{"compound": "Ag2 Ge1 Mg1 S4", "space_group": "I-4", "system": "germanium vacancy", "method": "r2SCAN with HSE06 band edges", "(+/2+) CTL above the VBM [eV]": 0.83, "(+/2+) CTL below the CBM [eV]": 1.60}
{"compound": "Mg2CdS3", "space_group": "Fdd2", "system": "Cd vacancy", "method": "r2SCAN with HSE06 band edges", "remark": "further charges may be stable", "(3+/4+) CTL above the VBM [eV]": 0.04, "(3+/4+) CTL below the CBM [eV]": 3.53, "(2+/3+) CTL above the VBM [eV]": 0.19, "(2+/3+) CTL below the CBM [eV]": 3.38, "(2-/-) CTL above the VBM [eV]": 2.10, "(2-/-) CTL below the CBM [eV]": 1.47}